First-principles data

Within PBE, AuInSSe (I212121) is found to have a volume of the conventional unit cell of 425.5 Å³ and a number of formula units Z of 4.

Ca3Hf2PbO9 (P-3m1, No. 164) was studied in PBEsol0, where its volume of the conventional unit cell (15 atoms) equals 206.2 Å³.

GeP (P-3m1, No. 164) was studied in rev-vdW-DF2, where its volume of the conventional unit cell equals 81.14 Å³ and its number of formula units Z equals 2.

Within PBEsol, Yb2RbTlS2Se2 (R3m, No. 160) is found to have a volume of the conventional unit cell (hexagonal axes, 24 atoms) of 630.8 Å³ and a volume per atom of 26.28 Å³.

Within PET-OMAD-S (machine-learned potential), KNO3 phase IV is found to have a volume of the conventional unit cell (Z = 4) of 313.9 Å³.

InGaI6 (C2, No. 5) was studied in HSE06+D3(BJ), where its volume of the conventional unit cell equals 567.1 Å³ and its number of formula units Z equals 2.

Within LDA, MoSeTe (P-6m2, No. 187) is found to have a volume of the conventional unit cell (Z = 2) of 129.4 Å³.

Within r2SCAN, Zn24TaV15O64 (Cm, No. 8) is found to have a volume of the conventional unit cell of 2317 Å³, a number of formula units Z of 2 and a volume per atom of 11.14 Å³.

Al8P5As3 (Pm, No. 6) was studied in LDA, where its volume of the conventional unit cell equals 333.5 Å³, its number of formula units Z equals 1 and its volume per atom equals 20.84 Å³.

Within rMS-RPBEl, TiNb3W2Al2 (I4mm, No. 107) is found to have a volume of the conventional unit cell of 266.6 Å³, a number of atoms in the cell of 16 and a volume per atom of 16.66 Å³.

Within r2SCAN, HfSi2O6 (C2/c, No. 15) is found to have a volume of the conventional unit cell of 455.4 Å³, a number of atoms in the cell of 36 and a volume per atom of 12.65 Å³.

tetragonal scheelite BiVO4 (I41/a, No. 88) was studied in r2SCAN, where its volume of the conventional unit cell equals 305.0 Å³, its number of formula units Z equals 4 and its volume per atom equals 12.71 Å³.

VMnRu2 (Fm-3m, No. 225) was studied in PBE, where its volume of the conventional unit cell (16 atoms) equals 216.5 Å³ and its volume per atom equals 13.53 Å³.

Within PBE, Sc8AlInN10 (P-1, No. 2) is found to have a volume of the conventional unit cell of 228.2 Å³ and a number of formula units Z of 1.

V2MnIr (F-43m, No. 216) was studied in r2SCAN, where its volume of the conventional unit cell (Z = 4) equals 218.4 Å³ and its volume per atom equals 13.65 Å³.

Within PBEsol, K2AgVS4 (Fddd, No. 70) is found to have a volume of the conventional unit cell (Z = 8) of 1610 Å³ and a volume per atom of 25.16 Å³.